Computed values

film of tetragonal FePt(001) on double perovskite Ca3WO6(010) by r2SCAN+rVV10 -> closest atomic contact across the interface 1.89 Å, potential step due to the interface dipole 0.85 eV
film of fcc Rh(111) on hexagonal AlN(10-10), coincidence cell 2 by r2SCAN+rVV10 -> closest atomic contact across the interface 2.13 Å, potential step due to the interface dipole 0.684 eV
P63/mmc Mg(10-10) on P-6m2 ZrTe(10-11) by r2SCAN+rVV10 -> closest atomic contact across the interface 2.81 Å, V_CPD 0.434 eV
film of body-centered tetragonal In(001) on orthorhombic YCuS2(100) by r2SCAN+rVV10 -> closest atomic contact across the interface 2.71 Å, potential step due to the interface dipole -0.24 eV